DFT results

We ran harmonic phonons in HSE06 (as a correction to r2SCAN's) on Al8SiO14 (Pmc21, orthorhombic) and found that its lattice vibrational entropy at 298 K from HSE06 harmonic phonons is 278 J/(mol K), its heat capacity at 298 K in the harmonic approximation (HSE06) is 361 J/(mol K), its ω_upper/ω_lower of the lowest phonon gap (HSE06, 1 if none) is 1.04, its highest zone-centre mode wavenumber from HSE06 neglecting LO/TO splitting is 1091 1/cm, its minimum phonon frequency ω_min from the HSE06 hybrid functional (negative if imaginary, otherwise 0) is 0 1/cm and its lowest ω_opt(Γ) from HSE06 (< 0 if imaginary) is 60 1/cm.
When SrGa2B2O7 (Cmcm) is calculated with harmonic phonons in HSE06 (as a correction to r2SCAN's), the lattice vibrational entropy at 298 K from HSE06 harmonic phonons is 210 J/(mol K), the heat capacity at 298 K in the harmonic approximation (HSE06) is 196 J/(mol K), the ω_upper/ω_lower of the lowest phonon gap (HSE06, 1 if none) is 1.02, the highest zone-centre mode wavenumber from HSE06 neglecting LO/TO splitting is 1419 1/cm, the minimum phonon frequency ω_min from the HSE06 hybrid functional (negative if imaginary, otherwise 0) is 0 1/cm and the lowest ω_opt(Γ) from HSE06 (< 0 if imaginary) is 57 1/cm.
We ran harmonic phonons in HSE06 (as a correction to r2SCAN's) on Sr6ScAlB6O18 (R-3, rhombohedral) and found that its lattice vibrational entropy at 298 K from HSE06 harmonic phonons is 560 J/(mol K), its heat capacity at 298 K in the harmonic approximation (HSE06) is 531 J/(mol K), its ω_upper/ω_lower of the lowest phonon gap (HSE06, 1 if none) is 1.2, its highest zone-centre mode wavenumber from HSE06 neglecting LO/TO splitting is 1358 1/cm, its minimum phonon frequency ω_min from the HSE06 hybrid functional (negative if imaginary, otherwise 0) is 0 1/cm and its lowest ω_opt(Γ) from HSE06 (< 0 if imaginary) is 100 1/cm.
When ordered CdSe0.5S0.5 (P-4m2, tetragonal) is calculated with harmonic phonons in HSE06 (as a correction to r2SCAN's), the lattice vibrational entropy at 298 K from HSE06 harmonic phonons is 78.6 J/(mol K), the heat capacity at 298 K in the harmonic approximation (HSE06) is 47.2 J/(mol K), the ω_upper/ω_lower of the lowest phonon gap (HSE06, 1 if none) is 1.19, the highest zone-centre mode wavenumber from HSE06 neglecting LO/TO splitting is 249 1/cm, the minimum phonon frequency ω_min from the HSE06 hybrid functional (negative if imaginary, otherwise 0) is 0 1/cm and the lowest ω_opt(Γ) from HSE06 (< 0 if imaginary) is 52 1/cm.
We ran harmonic phonons in HSE06 (as a correction to r2SCAN's) on Ga2BeO4 (R-3, rhombohedral) and found that its lattice vibrational entropy at 298 K from HSE06 harmonic phonons is 105.7 J/(mol K), its heat capacity at 298 K in the harmonic approximation (HSE06) is 116.2 J/(mol K), its ω_upper/ω_lower of the lowest phonon gap (HSE06, 1 if none) is 1.36, its highest zone-centre mode wavenumber from HSE06 neglecting LO/TO splitting is 851 1/cm, its minimum phonon frequency ω_min from the HSE06 hybrid functional (negative if imaginary, otherwise 0) is 0 1/cm and its lowest ω_opt(Γ) from HSE06 (< 0 if imaginary) is 94 1/cm.
When VGaO4 (Cmcm, orthorhombic) is calculated with harmonic phonons in HSE06 (as a correction to r2SCAN's), the lattice vibrational entropy at 298 K from HSE06 harmonic phonons is 99.6 J/(mol K), the heat capacity at 298 K in the harmonic approximation (HSE06) is 106.8 J/(mol K), the ω_upper/ω_lower of the lowest phonon gap (HSE06, 1 if none) is 1.16, the highest zone-centre mode wavenumber from HSE06 neglecting LO/TO splitting is 1000 1/cm, the minimum phonon frequency ω_min from the HSE06 hybrid functional (negative if imaginary, otherwise 0) is 0 1/cm and the lowest ω_opt(Γ) from HSE06 (< 0 if imaginary) is 157 1/cm.
When Mn5Na4O12 (C2/c, monoclinic) is calculated with harmonic phonons in HSE06 (as a correction to r2SCAN's, with PBEsol+U's Born charges), the lattice vibrational entropy at 298 K from HSE06 harmonic phonons is 328 J/(mol K), the heat capacity at 298 K in the harmonic approximation (HSE06) is 380 J/(mol K), the ω_upper/ω_lower of the lowest phonon gap (HSE06, 1 if none) is 1, the highest zone-centre mode wavenumber from HSE06 neglecting LO/TO splitting is 735 1/cm, the minimum phonon frequency ω_min from the HSE06 hybrid functional (negative if imaginary, otherwise 0) is 0 1/cm and the lowest ω_opt(Γ) from HSE06 (< 0 if imaginary) is 88 1/cm.
When SrGd2O4 (Pnma) is calculated with harmonic phonons in HSE06 (as a correction to r2SCAN's, with PBEsol's Born charges), the lattice vibrational entropy at 298 K from HSE06 harmonic phonons is 179.9 J/(mol K), the heat capacity at 298 K in the harmonic approximation (HSE06) is 149.1 J/(mol K), the ω_upper/ω_lower of the lowest phonon gap (HSE06, 1 if none) is 1.1, the highest zone-centre mode wavenumber from HSE06 neglecting LO/TO splitting is 608 1/cm, the minimum phonon frequency ω_min from the HSE06 hybrid functional (negative if imaginary, otherwise 0) is 0 1/cm and the lowest ω_opt(Γ) from HSE06 (< 0 if imaginary) is 47 1/cm.
When GaCrO3 (C2/c) is calculated with harmonic phonons in HSE06 (as a correction to r2SCAN's, with PBEsol+U's Born charges), the lattice vibrational entropy at 298 K from HSE06 harmonic phonons is 76.0 J/(mol K), the heat capacity at 298 K in the harmonic approximation (HSE06) is 88.0 J/(mol K), the ω_upper/ω_lower of the lowest phonon gap (HSE06, 1 if none) is 1, the highest zone-centre mode wavenumber from HSE06 neglecting LO/TO splitting is 771 1/cm, the minimum phonon frequency ω_min from the HSE06 hybrid functional (negative if imaginary, otherwise 0) is 0 1/cm and the lowest ω_opt(Γ) from HSE06 (< 0 if imaginary) is 119 1/cm.
When VCu3Te3Se (R3m, rhombohedral) is calculated with harmonic phonons in HSE06 (as a correction to r2SCAN's), the lattice vibrational entropy at 298 K from HSE06 harmonic phonons is 304.0 J/(mol K), the heat capacity at 298 K in the harmonic approximation (HSE06) is 188.8 J/(mol K), the ω_upper/ω_lower of the lowest phonon gap (HSE06, 1 if none) is 1.05, the highest zone-centre mode wavenumber from HSE06 neglecting LO/TO splitting is 342 1/cm, the minimum phonon frequency ω_min from the HSE06 hybrid functional (negative if imaginary, otherwise 0) is 0 1/cm and the lowest ω_opt(Γ) from HSE06 (< 0 if imaginary) is 58 1/cm.
We ran harmonic phonons in HSE06 (as a correction to r2SCAN's) on antifluorite Mg2Ge (Fm-3m, cubic) and found that its lattice vibrational entropy at 298 K from HSE06 harmonic phonons is 87.9 J/(mol K), its heat capacity at 298 K in the harmonic approximation (HSE06) is 69.0 J/(mol K), its ω_upper/ω_lower of the lowest phonon gap (HSE06, 1 if none) is 1, its highest zone-centre mode wavenumber from HSE06 neglecting LO/TO splitting is 259 1/cm, its minimum phonon frequency ω_min from the HSE06 hybrid functional (negative if imaginary, otherwise 0) is 0 1/cm and its lowest ω_opt(Γ) from HSE06 (< 0 if imaginary) is 218 1/cm. In experiments on Mg2Ge (Fm-3m), the standard entropy is 20.67 cal/(mol K) (298 K) and the heat capacity is 69.62 J/(mol K) (300 K).
We ran harmonic phonons in HSE06 (as a correction to r2SCAN's) on DyAlO3 (Pnma) and found that its lattice vibrational entropy at 298 K from HSE06 harmonic phonons is 82.5 J/(mol K), its heat capacity at 298 K in the harmonic approximation (HSE06) is 90.0 J/(mol K), its ω_upper/ω_lower of the lowest phonon gap (HSE06, 1 if none) is 1.17, its highest zone-centre mode wavenumber from HSE06 neglecting LO/TO splitting is 743 1/cm, its minimum phonon frequency ω_min from the HSE06 hybrid functional (negative if imaginary, otherwise 0) is 0 1/cm and its lowest ω_opt(Γ) from HSE06 (< 0 if imaginary) is 100 1/cm.
We ran harmonic phonons in HSE06 (as a correction to r2SCAN's) on huntite-type DyAl3B4O12 and found that its lattice vibrational entropy at 298 K from HSE06 harmonic phonons is 236 J/(mol K), its heat capacity at 298 K in the harmonic approximation (HSE06) is 290 J/(mol K), its ω_upper/ω_lower of the lowest phonon gap (HSE06, 1 if none) is 1.14, its highest zone-centre mode wavenumber from HSE06 neglecting LO/TO splitting is 1369 1/cm, its minimum phonon frequency ω_min from the HSE06 hybrid functional (negative if imaginary, otherwise 0) is 0 1/cm and its lowest ω_opt(Γ) from HSE06 (< 0 if imaginary) is 75 1/cm.
When alpha-AlAsO4 is calculated with harmonic phonons in HSE06 (as a correction to r2SCAN's), the lattice vibrational entropy at 298 K from HSE06 harmonic phonons is 105.6 J/(mol K), the heat capacity at 298 K in the harmonic approximation (HSE06) is 99.6 J/(mol K), the ω_upper/ω_lower of the lowest phonon gap (HSE06, 1 if none) is 1.1, the highest zone-centre mode wavenumber from HSE06 neglecting LO/TO splitting is 1050 1/cm, the minimum phonon frequency ω_min from the HSE06 hybrid functional (negative if imaginary, otherwise 0) is 0 1/cm and the lowest ω_opt(Γ) from HSE06 (< 0 if imaginary) is 46 1/cm.
We ran harmonic phonons in HSE06 (as a correction to r2SCAN's) on NaGaGe2O6 (C2/c) and found that its lattice vibrational entropy at 298 K from HSE06 harmonic phonons is 188 J/(mol K), its heat capacity at 298 K in the harmonic approximation (HSE06) is 183 J/(mol K), its ω_upper/ω_lower of the lowest phonon gap (HSE06, 1 if none) is 1.23, its highest zone-centre mode wavenumber from HSE06 neglecting LO/TO splitting is 947 1/cm, its minimum phonon frequency ω_min from the HSE06 hybrid functional (negative if imaginary, otherwise 0) is 0 1/cm and its lowest ω_opt(Γ) from HSE06 (< 0 if imaginary) is 95 1/cm.
When ordered Mg0.5Hg0.25Zn0.25S (I-42m, tetragonal) is calculated with harmonic phonons in HSE06 (as a correction to r2SCAN's), the lattice vibrational entropy at 298 K from HSE06 harmonic phonons is 61.0 J/(mol K), the heat capacity at 298 K in the harmonic approximation (HSE06) is 44.8 J/(mol K), the ω_upper/ω_lower of the lowest phonon gap (HSE06, 1 if none) is 1.03, the highest zone-centre mode wavenumber from HSE06 neglecting LO/TO splitting is 345 1/cm, the minimum phonon frequency ω_min from the HSE06 hybrid functional (negative if imaginary, otherwise 0) is 0 1/cm and the lowest ω_opt(Γ) from HSE06 (< 0 if imaginary) is 54 1/cm.